Pt-Co-Cu compound Pt2Co3Cu3 (C222) by DFT-r2SCAN => E_f 0.0 eV atom⁻¹
niobium silicide Nb10Si7 (P-31m) by DFT-r2SCAN => E_f -0.7 eV atom⁻¹
Ga2Al2NAs3 (P3m1) by PET-OMat-S (machine-learned potential) => E_f -0.3 eV atom⁻¹
calcium manganese beryllium phosphide CaMnBeP2 (P4/nmm) by DFT-r2SCAN => E_f -0.8 eV atom⁻¹
C10H2F2O2S2 (C2/c) by r2SCAN+D3(BJ) => E_f -0.3 eV atom⁻¹
barium aluminum tantalum oxide BaAlTaO5 (C2/c) by DFT-r2SCAN => E_f -3.3 eV atom⁻¹
osmium niobium oxide OsNbO4 (P21) by DFT-r2SCAN => E_f -2.0 eV atom⁻¹
MnCu5Ge2 (P4/mmm) by DFT-r2SCAN => E_f 0.0 eV atom⁻¹
Rb2MgO2 (Ibam) by DFT-r2SCAN => E_f -1.8 eV atom⁻¹
TiMo2S4Se2 (P-3m1) by r2SCAN+rVV10 => E_f -0.9 eV atom⁻¹
zinc vanadium oxide Zn2VO4 (Imma) by r2SCAN+rVV10 => E_f -2.1 eV atom⁻¹
copper vanadium oxide CuV3O8 (P-1) by r2SCAN+U => E_f -2.1 eV atom⁻¹